Computed values

## MgCoAs in Pnma, (010) surface, 3.9 Å film
PBEsol+DMFT results
electronic heat capacity coefficient: 8.943 mJ/(mol K²)

## hexagonal In3PtRh2Mg3 in P-62m
r²SCAN results
E_above_hull: 64 meV/atom
cohesion energy: 3.73 eV per atom
N(E_F): 0.40 per eV per atom
γ_bare: 8.55 mJ/(mol K²)
crystal density: 8.54 g cm⁻³
ΔE_f with SOC: -0.512 eV per atom

## monoclinic Am2FrCl8 in C2/m
r2SCAN+rVV10 results
N(E_F): 0.64 per eV per atom
γ_bare: 16.5 mJ/(mol K²)
crystal density: 5.57 g cm⁻³
ΔE_f with SOC: -2.236 eV per atom
N(E_F) with SOC: 0.85 per eV per atom

## non-crystalline Al0.73Si0.27O1.635
r2SCAN+rVV10 results
remark: a learned potential made the glass
S_vib(300 K): 1.61 k_B per atom
zero-point vibrational energy: 95.2 meV/atom

## orthorhombic Ga6CuRh in Cmmm
r²SCAN results
E_above_hull: 67 meV/atom
cohesion energy: 3.50 eV per atom
N(E_F): 0.39 per eV per atom
γ_bare: 7.28 mJ/(mol K²)
crystal density: 7.16 g cm⁻³

## rhombohedral DyRbO2 in R-3m
r²SCAN results
50 K vibrational entropy: 12.0 J/(mol K)
100 K vibrational entropy: 36.8 J/(mol K)
200 K vibrational entropy: 80.4 J/(mol K)
298 K vibrational entropy: 113.2 J/(mol K)
600 K vibrational entropy: 177.6 J/(mol K)
1000 K vibrational entropy: 227.6 J/(mol K)

## tetragonal GeNbTe in P4/nmm
r2SCAN+rVV10 results
E_above_hull: 59 meV/atom
cohesion energy: 4.88 eV per atom
N(E_F): 0.48 per eV per atom
γ_bare: 3.36 mJ/(mol K²)
crystal density: 7.41 g cm⁻³
ΔE_f with SOC: -0.433 eV per atom

## cubic Ni3Sb in Pm-3m
PBEsol+DMFT results
electronic heat capacity coefficient: 15.324 mJ/(mol K²)

## TaFeB in P-62m
r²SCAN results
constant-volume heat capacity at 50 K: 8.1 J/(mol K)
constant-volume heat capacity at 100 K: 26.4 J/(mol K)
constant-volume heat capacity at 200 K: 49.2 J/(mol K)
constant-volume heat capacity at 298 K: 60.0 J/(mol K)
constant-volume heat capacity at 600 K: 70.5 J/(mol K)
constant-volume heat capacity at 1000 K: 73.2 J/(mol K)

## monoclinic Ni3NbP4O16 in Pm
r2SCAN+U results
E_above_hull: 102 meV/atom
N(E_F): 0.09 per eV per atom
γ_bare: 5.3 mJ/(mol K²)
crystal density: 3.92 g cm⁻³

## monoclinic Nb2SrO6
r2SCAN, harmonic, at constant volume results
harmonic heat capacity at 298 K by r2SCAN: 171.9 J/(mol K)
experiment: heat capacity 170.2 J/(mol K) (298.15 K)

## orthorhombic Al12NiMn in Amm2
r²SCAN results
E_above_hull: 44 meV/atom
cohesion energy: 3.78 eV per atom
N(E_F): 0.34 per eV per atom
γ_bare: 11.3 mJ/(mol K²)
crystal density: 3.46 g cm⁻³

## hexagonal DyCoC6N6 in P63/mmc
r²SCAN results
50 K vibrational entropy: 28 J/(mol K)
100 K vibrational entropy: 84 J/(mol K)
200 K vibrational entropy: 190 J/(mol K)
298 K vibrational entropy: 277 J/(mol K)
600 K vibrational entropy: 463 J/(mol K)
1000 K vibrational entropy: 617 J/(mol K)

## orthorhombic CoSe2 in Pnnm
PBEsol results
lowest ω_opt(Γ) (< 0 if imaginary): 120.4 1/cm
isotropically averaged linear thermal expansion coefficient (TEC) at 300 K: 9.123 10⁻⁶/K
mode-averaged Grüneisen parameter at T = 300 K: 1.457
C_p at 300 K: 72.27 J/(mol K)
standard entropy at 298.15 K: 91.71 J/(mol K)
experiment: CoSe2 (phase not stated): heat capacity 75.6 J/(mol K) (298 K), standard entropy 97.2 J/(mol K) (298.15 K, third law heat capacity)

## cubic TlRhTiMg in F-43m
PBEsol results
lowest ω_opt(Γ) (< 0 if imaginary): 144.1 1/cm
isotropically averaged linear thermal expansion coefficient (TEC) at 300 K: 15.08 10⁻⁶/K
mode-averaged Grüneisen parameter at T = 300 K: 2.498
C_p at 300 K: 96.28 J/(mol K)
standard entropy at 298.15 K: 141.88 J/(mol K)
optical birefringence (extraordinary minus ordinary): 0.000

## non-crystalline Si0.7Ca0.24Ba0.06OxNy (N/(N+O) = 0.68)
r2SCAN+rVV10 results
remark: a learned potential made the glass
S_vib(300 K): 1.74 k_B per atom
zero-point vibrational energy: 95.7 meV/atom

## cubic GaFeMnTi in F-43m
r²SCAN results
E_above_hull: 37 meV/atom
cohesion energy: 4.12 eV per atom
N(E_F): 0.51 per eV per atom
γ_bare: 4.84 mJ/(mol K²)
crystal density: 6.93 g cm⁻³

## a-B24Fe70W6
r²SCAN results
remark: a learned potential made the glass
S_vib(300 K): 2.90 k_B per atom
zero-point vibrational energy: 51.2 meV/atom

## NbN2 in C2/m
PET-MAD, harmonic, on a structure that the potential relaxed and DFT didn't results
edge ratio ν_high/ν_low of the lowest-lying vibrational band gap predicted by an ML potential (1 for a gapless spectrum): 1.04
MLIP zero-point energy E_ZPE: 79.3 meV/atom
vibrational entropy at 298 K by a learned potential: 44.7 J/(mol K)

## rhombohedral Sn4As2Se in R-3m
PET-MAD, harmonic, on a structure that the potential relaxed and DFT didn't results
edge ratio ν_high/ν_low of the lowest-lying vibrational band gap predicted by an ML potential (1 for a gapless spectrum): 1
MLIP zero-point energy E_ZPE: 17.7 meV/atom
vibrational entropy at 298 K by a learned potential: 326.2 J/(mol K)

## Au4GaSn in Cmc21
r²SCAN results
E_above_hull: 53 meV/atom
cohesion energy: 3.37 eV per atom
N(E_F): 0.35 per eV per atom
γ_bare: 4.98 mJ/(mol K²)
crystal density: 13.88 g cm⁻³
ΔE_f with SOC: -0.068 eV per atom

## orthorhombic AuSrBaGeSi2 in Fmmm
r²SCAN results
E_above_hull: 17 meV/atom
cohesion energy: 4.09 eV per atom
N(E_F): 0.17 per eV per atom
γ_bare: 2.46 mJ/(mol K²)
crystal density: 5.99 g cm⁻³
ΔE_f with SOC: -0.693 eV per atom

## Ba3Rh4In4 in I-43m
r²SCAN results
E_above_hull: 0.0 meV/atom
cohesion energy: 3.94 eV per atom
N(E_F): 0.80 per eV per atom
γ_bare: 20.8 mJ/(mol K²)
crystal density: 7.50 g cm⁻³

## monoclinic NiRu2PtGe4 in Pm
PBEsol+DMFT results
electronic heat capacity coefficient: 3.720 mJ/(mol K²)